First-principles data

Compound  Symmetry  Method  Result
Hf₃Ge(1 0 0) slab  No. 82  r2SCAN  γ_surf 1.98 J m⁻²
BaLa₂ZnO₅  No. 140  r2SCAN  distance to the convex hull 0.0 meV/atom; cohesive energy 5.91 eV atom⁻¹; theoretical density 6.74 g/cm^3